Formula  Symmetry  Functional  Remark  Result
Sr3RuO6  R-3  r²SCAN+U  the magnetic order is undecided  net moment 0.00 μB/formula unit
FeHfSr₂O₆  P4/mmm, No. 123  PBEsol  doubtful  total magnetic moment 2.75 μB/formula unit
GaZnFe₂  I4/mmm, No. 139  HSE06  -  net moment 0.00 μB/formula unit
CoThBr6  R3  r²SCAN+U  the magnetic order is undecided  total spin moment 3.00 μB/formula unit
Fe₄CrTa  P-3m1, No. 164  r²SCAN  -  magnetic moment 5.35 μB/formula unit
Si2TeSe3  C2  r²SCAN  -  total magnetic moment 0.00 μB/formula unit
wurtzite CuI  P63mc  r²SCAN  -  magnetic moment per formula unit 0.00 μB
ZrCr₂Te₄  P-3m1, No. 164  r²SCAN+rVV10  -  total magnetic moment 6.32 μB/formula unit
Y3MgN3  P4/mmm  r²SCAN  -  total spin moment 0.00 μB/formula unit
Ca₅P₃  C2/m, No. 12  r²SCAN+rVV10  the magnetic order is undecided  net magnetic moment 0.98 μB per formula unit
CrAu2  P63/mmc  HSE06  not the ground state  magnetic moment 4.54 μB per formula unit
LiCu5F12  Cmmm  r²SCAN  -  net moment per formula unit 6.00 μB